r2SCAN+rVV10 predicts that NaCl-type GdAs has a B/G of 1.44, a longitudinal wave velocity of 4.50 km/s, a transverse acoustic velocity of 2.70 km/s, a v_m of 2.99 km/s, a T_D of 303 K and a κ_L,min of 0.64 W/(m·K).

r2SCAN gives Ag2SiO3 [P212121] a B/G of 5.08, a longitudinal wave velocity of 4.55 km/s, a transverse acoustic velocity of 1.80 km/s, a v_m of 2.03 km/s, a T_D of 255 K and a κ_L,min of 0.80 W/(m·K).

r2SCAN predicts that NbAu2Zn3 [P4/mmm] (remark: metallic, and in good metals electrons carry most of the heat) has a B/G of 4.17, a longitudinal wave velocity of 3.96 km/s, a transverse acoustic velocity of 1.69 km/s, a v_m of 1.91 km/s, a T_D of 226 K and a κ_L,min of 0.65 W/(m·K).

r2SCAN gives Ba3NbF10 [Cmcm] a B/G of 2.39, a longitudinal wave velocity of 4.47 km/s, a transverse acoustic velocity of 2.32 km/s, a v_m of 2.59 km/s, a T_D of 308 K and a κ_L,min of 0.81 W/(m·K).

r2SCAN gives La8Rh3Ir2 [C2/m] (remark: metallic, and in good metals electrons carry most of the heat) a B/G of 2.23, a longitudinal wave velocity of 2.81 km/s, a transverse acoustic velocity of 1.49 km/s, a v_m of 1.66 km/s, a T_D of 156 K and a κ_L,min of 0.32 W/(m·K).

r2SCAN predicts that ScRh6Ge4 [P-6m2] (remark: metallic, and in good metals electrons carry most of the heat) has a B/G of 2.67, a longitudinal wave velocity of 5.62 km/s, a transverse acoustic velocity of 2.81 km/s, a v_m of 3.15 km/s, a T_D of 380 K and a κ_L,min of 1.0 W/(m·K).

r2SCAN predicts that CaMg2Pt2 [P4/mbm] (remark: metallic, and in good metals electrons carry most of the heat) has a B/G of 2.57, a longitudinal wave velocity of 4.10 km/s, a transverse acoustic velocity of 2.08 km/s, a v_m of 2.33 km/s, a T_D of 264 K and a κ_L,min of 0.67 W/(m·K).

r2SCAN+U gives Fe2O(PO4) [C2/c] a B/G of 2.39, a longitudinal wave velocity of 7.93 km/s, a transverse acoustic velocity of 4.11 km/s, a v_m of 4.60 km/s, a T_D of 611 K and a κ_L,min of 1.8 W/(m·K).

r2SCAN+U predicts that NiGeIrO6 [P-31c] has a B/G of 1.90, a longitudinal wave velocity of 6.04 km/s, a transverse acoustic velocity of 3.36 km/s, a v_m of 3.74 km/s, a T_D of 512 K and a κ_L,min of 1.5 W/(m·K).

r2SCAN predicts that W3Ru [Pm-3n] (remark: metallic, and in good metals electrons carry most of the heat) has a B/G of 2.29, a longitudinal wave velocity of 5.38 km/s, a transverse acoustic velocity of 2.83 km/s, a v_m of 3.16 km/s, a T_D of 378 K and a κ_L,min of 0.99 W/(m·K).

r2SCAN predicts that ZnGa4Al4 [I4/mmm] (remark: metallic, and in good metals electrons carry most of the heat) has a B/G of 5.08, a longitudinal wave velocity of 4.29 km/s, a transverse acoustic velocity of 1.69 km/s, a v_m of 1.92 km/s, a T_D of 225 K and a κ_L,min of 0.66 W/(m·K).

r2SCAN+rVV10 predicts that Ag2SbTe2Se [Cmc21] (remark: metallic, and in good metals electrons carry most of the heat) has a B/G of 4.50, a longitudinal wave velocity of 2.02 km/s, a transverse acoustic velocity of 0.83 km/s, a v_m of 0.94 km/s, a T_D of 91 K and a κ_L,min of 0.22 W/(m·K).

r2SCAN gives Cu6Zn5Al [Cmmm] (remark: metallic, and in good metals electrons carry most of the heat) a B/G of 3.06, a longitudinal wave velocity of 4.89 km/s, a transverse acoustic velocity of 2.33 km/s, a v_m of 2.62 km/s, a T_D of 337 K and a κ_L,min of 0.99 W/(m·K).

r2SCAN gives La4Ru2Pd [Fdd2] (remark: metallic, and in good metals electrons carry most of the heat) a B/G of 2.70, a longitudinal wave velocity of 3.08 km/s, a transverse acoustic velocity of 1.53 km/s, a v_m of 1.72 km/s, a T_D of 172 K and a κ_L,min of 0.38 W/(m·K).

r2SCAN predicts that NiRhGe2 [Pmc21] (remark: metallic, and in good metals electrons carry most of the heat) has a B/G of 2.33, a longitudinal wave velocity of 5.33 km/s, a transverse acoustic velocity of 2.79 km/s, a v_m of 3.12 km/s, a T_D of 383 K and a κ_L,min of 1.0 W/(m·K).

r2SCAN gives La3Au4Zn4 [Immm] (remark: metallic, and in good metals electrons carry most of the heat) a B/G of 5.10, a longitudinal wave velocity of 3.18 km/s, a transverse acoustic velocity of 1.25 km/s, a v_m of 1.42 km/s, a T_D of 152 K and a κ_L,min of 0.41 W/(m·K).